DFT results

Crystal; Symmetry; Case; Theory; Remark; Result
ordered ZnSn0.5Si0.5P2; No. 82; antimony substitutional on tin, in the growth limit that most favours this defect; r2SCAN with HSE06 band edges; -; "energy of formation for net charge +1 with the electron chemical potential at the VBM 0.10 eV; energy of formation for net charge 0 with the electron chemical potential at the VBM 1.50 eV; energy of formation for net charge -1 with the electron chemical potential at the VBM 3.28 eV"
LaHfIr2Al; No. 119; -; r2SCAN meta-GGA; -; maximum ρλ over the transport axes 24.8 ×10⁻¹⁶ Ω m²
InSe (0001) (P-6m2)/cubic RbBr (100) interface; -; -; r2SCAN+rVV10 with HSE06 band edges; -; "barrier height for holes going from InSe to RbBr 0.95 eV; barrier height for electrons going from RbBr to InSe -3.31 eV"
GdO(IO3); No. 29; -; r2SCAN+rVV10; -; "nearest-neighbour I–O distance 1.82 Å; nearest-neighbour Gd–O distance 2.24 Å"
zircon-type yttrium orthovanadate; -; oxygen interstitial; r2SCAN with HSE06 band edges; -; "unpaired-spin count for q = +2 0.00; unpaired-spin count for q = +1 1; unpaired-spin count for q = 0 0.00; unpaired-spin count for q = -2 0.00"
GeSi2As3; No. 12; -; r2SCAN+rVV10; -; calculated Eg^dir 1.19 eV
In5AlP2As4; P4mm; -; MS-B86bl; -; D(E) averaged from about 0.4 eV below to about 0.4 eV above EF 0.427 states/eV per atom
Ag2HgSiO4; No. 42; -; HSE06 + SOC; -; "Seebeck coefficient at zero doping and T = 600 K -667 μV K⁻¹; Seebeck coefficient at zero doping and T = 900 K -485 μV K⁻¹"
Mg2IrAg; No. 123; -; r2SCAN meta-GGA; -; D(EF) 0.29 per eV per atom
Li3PmTb2S6; No. 12; -; r2SCAN meta-GGA; 4f levels left out; calculated Eg^dir 2.69 eV
C2HgN2Se2; C2/m; -; r2SCAN+D3(BJ); -; hole eff. mass (directional harmonic avg.) 0.981 m_0
RbCuTiTe2Se; P21/m; -; r2SCAN+rVV10; -; "magnetization 0.006 T; DOS spin polarization at EF 45 %"
ZrSnS2Te2; No. 156; -; r2SCAN+D3(BJ); -; lowest zone-center optical phonon frequency (negative if imaginary) 21.72 cm⁻¹
Cs3NbTeS3; No. 160; -; r2SCAN+rVV10; -; "nearest-neighbour Nb–S distance 2.27 Å; nearest-neighbour Nb–Te distance 2.68 Å; nearest-neighbour Cs–S distance 3.53 Å"
Mn2TeSe3; No. 6; -; r2SCAN+rVV10; -; "abs(m_spin) on Mn (SOC) 3.43 Bohr magnetons; abs(m_spin) on Te (SOC) 0.24 Bohr magnetons; abs(m_spin) on Se (SOC) 0.16 Bohr magnetons; total spin moment (SOC included) 6.19 μB per formula unit"
LuCuO2; R-3m; -; HSE06 hybrid DFT; -; calculated bandgap 3.9 eV
BaIrO3; C2/c; neutral Ba vacancy, site 8f at 0.01 0.33 0.59, Ba-rich; r2SCAN meta-GGA; -; "E_f (unrelaxed) 7.13 eV; net magnetic moment change Δμ 2 Bohr magnetons"
GaAl5; No. 187; -; r2SCAN+SOC; -; V/N 16 Å³ per atom
SrTb2S4; No. 62; -; r2SCAN meta-GGA; -; bulk modulus B 62 GPa
SrHf2F11; No. 72; -; r2SCAN meta-GGA; -; V/N 16 Å³ per atom
gadolinium bromotungstate (GdWO4Br); No. 2; -; r2SCAN meta-GGA; -; "F_vib(50 K) 58 meV per atom; F_vib(100 K) 54 meV per atom; F_vib(200 K) 38 meV per atom; F_vib(298 K) 13 meV per atom; F_vib(600 K) -100 meV per atom; F_vib(1000 K) -306 meV per atom"
Ca3LaIn4 (01-18) surface; No. 166; -; r2SCAN+rVV10; -; surface energy 0.8 J m-2
ordered Hg0.8Zn0.2Se0.4Te0.6; No. 160; biaxial ε∥ = -1%, (11-20) plane; LC-ωPBE+SOC; -; "strain energy 1.851 meV per atom; average in-plane normal stress (+ tensile, − compressive) -1.003 GPa"
cubic hafnium pyrovanadate; No. 205; -; r2SCAN meta-GGA; -; "frequency of the highest phonon mode 1056 cm⁻¹; first moment of the normalized phonon density of states 389 cm⁻¹; Debye characteristic temperature from the first moment of the phonon spectrum 747 K; widest phononic band gap 229 cm⁻¹; ZPE 72.4 meV per atom; isochoric specific heat capacity (298 K) 0.468 kJ/(kg K)"
Nb3V3B4; No. 38; -; r2SCAN meta-GGA; -; "4d orbital population per Nb atom (occupied states) 4.2; EF-referenced center of mass of the occupied Nb 4d partial DOS -2.71 eV; 3d orbital population per V atom (occupied states) 3.8; EF-referenced center of mass of the occupied V 3d partial DOS -1.70 eV; 2p orbital population per B atom (occupied states) 2.6; EF-referenced center of mass of the occupied B 2p partial DOS -3.38 eV"
Nb4RhPt3; No. 123; -; r2SCAN meta-GGA; -; heat of formation -0.6 eV atom⁻¹
LiSc2Al5; No. 139; -; r2SCAN+rVV10; -; "crystallographic density Dx 2.79 g/cm^3; decomposition energy (negative if stable) 40 meV per atom; atomisation energy per atom 4.01 eV atom⁻¹; N(EF) 0.36 per eV per atom"
Bi2FeTiO6; No. 1; -; r2SCAN+U; -; "nearest-neighbour Ti–O distance 1.87 Å; nearest-neighbour Fe–O distance 2.00 Å; nearest-neighbour Bi–O distance 2.20 Å"
Na4ThSe4; No. 12; -; r2SCAN+rVV10; -; "nearest-neighbour Na–Se distance 2.85 Å; nearest-neighbour Th–Se distance 2.88 Å"
BaGa4O7; No. 15; neutral oxygen vacancy (site 4 of 4), periodic cell with 24 atoms; r2SCAN meta-GGA; -; "calculated largest energy gap near the Fermi level 2.980 eV; calculated energy gap between occupied and unoccupied states 2.980 eV"
TiSn9O20; No. 12; nitrogen substitutional on oxygen, Wyckoff 4i, at 0.06 0 0.25 in direct coordinates; r2SCAN with HSE06 band edges; further charges may be stable; "unpaired-spin count for q = 0 1; unpaired-spin count for q = -1 0.00"
C20H24N4O6; No. 2; -; r2SCAN + SOC; -; "spin-splitting energy ΔE (VB) 0.00 meV; linear-in-k valence-band spin-splitting parameter 0.00 eV Å; spin splitting ΔCB 0.00 meV; conduction-band spin-splitting constant α 0.00 eV Å"